Calculated properties

crystal, symmetry, theory, remark, result
K2PdH4F8, P-1, r2SCAN+rVV10, -, total magnetic moment 0.00 μB per formula unit
potassium hexaiodorhenate, #225, GGA-PBEsol, not the ground state, net magnetic moment 3.00 μB per formula unit
K4SnO4, P-1, r2SCAN+rVV10, -, net moment 0.00 μB per formula unit
Ta3Co3B2P, #189, r2SCAN meta-GGA, -, net moment per formula unit 0.00 μB
NbCr2Se2S4, #8, OFR2, another spin order may be lower, total magnetic moment per formula unit 5.06 μB
BiMgSbO6, P312, HSE06 hybrid DFT, -, net magnetic moment 0.00 μB/formula unit
Pd2As, P-62m, r2SCAN meta-GGA, -, magnetic moment 0.00 μB per formula unit
TiTaMoO6, #162, r2SCAN+U, -, magnetic moment per formula unit 0.00 μB
titanium(III) oxyfluoride, #92, HSEsol, -, total magnetic moment per formula unit 1.00 μB
Zr2CuAs, #11, r2SCAN meta-GGA, -, magnetic moment 0.00 μB/formula unit
NaB3As, #164, r2SCAN meta-GGA, -, total spin moment 0.00 μB/formula unit
Mn3Nb2O8, C2/c, r2SCAN meta-GGA, -, total magnetic moment 0.00 μB/formula unit
LiZnN, F-43m, HSE06 hybrid DFT, -, total magnetic moment 0.00 μB per formula unit
nickel hexachlorostannate, #146, DFT-LDA, another spin order may be lower, net moment 2.0 μB per formula unit
CsBeBN2, Pmc21, r2SCAN+rVV10, -, total spin moment 0.00 μB/formula unit
CaRhAl4Si2, #123, r2SCAN meta-GGA, -, magnetic moment per formula unit 0.00 μB